Task: estimate the PBEsol result for intermetallic Y$_{2}$Zn$_{3}$Al (#8).
Answer: cell volume V (Z = 2) 233.7 Å³

Task: estimate the SevenNet-0 (machine-learned potential) result for CuPt-ordered Ga$_{0.5}$Al$_{0.5}$As.
Answer: cell volume V (hexagonal axes, 12 atoms) 283.7 Å³

Task: estimate the r²SCAN result for intermetallic Sc$_{4}$Al$_{3}$ (#191).
Answer: cell volume V (Z = 1) 141.8 Å³ and volume per atom 20.25 Å³

Task: estimate the PBEsol result for Cd4STe3 (P-43m).
Answer: cell volume V 254.1 Å³, number of atoms in the cell 8 and volume per atom 31.77 Å³

Q: What does PET-MAD-S 1.6 (machine-learned potential) give for tellurium (#221)?
A: The cell volume V is 32.44 Å³, the number of atoms in the cell is 1 and the volume per atom is 32.44 Å³.

Q: What does PET-MAD-S 1.6 (machine-learned potential) give for strontium iridium silicide (SrIrSi$_{3}$) (#42)?
A: The cell volume V is 365.4 Å³, the number of atoms in the cell is 20 and the volume per atom is 18.27 Å³.

Q: What does PET-OMAD-S (machine-learned potential) give for intermetallic Zr$_{3}$Sc (#221)?
A: The cell volume V (Z = 1) is 88.94 Å³.

Q: What does rev-vdW-DF2 give for Br3 F5 Pt2 (#4)?
A: The cell volume V is 369.6 Å³, the number of atoms in the cell is 20 and the volume per atom is 18.48 Å³.

Task: estimate the PBE0 result for B2 nickel monoaluminide (#221).
Answer: cell volume V (2 atoms) 23.52 Å³

Q: What does OFR2 give for intermetallic MnPtAg (#107)?
A: The cell volume V (6 atoms) is 92.71 Å³.

Q: What does PET-OMat-S+D3(BJ) (machine-learned potential) give for CsK3I2Br2 (I4/mmm)?
A: The cell volume V is 701.2 Å³, the number of formula units Z is 2 and the volume per atom is 43.83 Å³.

Q: What does PET-OMat-S (machine-learned potential) give for intermetallic Be$_{12}$Ti (#139)?
A: The cell volume V (Z = 2) is 222.9 Å³.

Q: What does LDA give for calcium palladium germanide (CaPd$_{2}$Ge$_{2}$) (#139)?
A: The cell volume V (10 atoms) is 178.5 Å³.

Task: estimate the SevenNet-0 (machine-learned potential) result for magnesia (#136).
Answer: cell volume V (Z = 4) 102.6 Å³

Task: estimate the PBE result for ferrous metasilicate (#61).
Answer: cell volume V 981.6 Å³ and number of atoms in the cell 80

Q: What does PBEsol give for Zr6C3O2 (C2/m)?
A: The cell volume V (Z = 2) is 295.4 Å³.

Q: What does rVV10 give for C34H28N4 (C2/m)?
A: The cell volume V (132 atoms) is 1268 Å³ and the volume per atom is 9.603 Å³.

Q: What does PET-MAD-S 1.6 (machine-learned potential) give for Ba2Br5 (Ibam)?
A: The cell volume V is 921.4 Å³ and the number of atoms in the cell is 28.

Task: estimate the vdW-DF3-opt2 result for ordered Cd$_{0.5}$Hg$_{0.5}$S (#122).
Answer: cell volume V (16 atoms) 413.9 Å³

Task: estimate the PBE result for sodium zirconium sulfide (NaZrS$_{2}$) (#194).
Answer: cell volume V (Z = 2) 161.7 Å³

Task: estimate the MACE-MPA-0 (machine-learned potential) result for strontium nickel hydride (Sr$_{2}$NiH$_{5}$) (#107).
Answer: cell volume V (Z = 2) 212.2 Å³

Q: What does r²SCAN give for SmScAl (I4/mmm)?
A: The cell volume V (12 atoms) is 316.8 Å³.

Task: estimate the r²SCAN+rVV10 result for rock-salt barium selenide (#225).
Answer: cell volume V 288.6 Å³, number of atoms in the cell 8 and volume per atom 36.08 Å³

Task: estimate the HSE06 result for intermetallic Pd$_{3}$Au$_{2}$AgIn$_{2}$ (#160).
Answer: cell volume V (hexagonal axes) 411.9 Å³ and number of formula units Z 3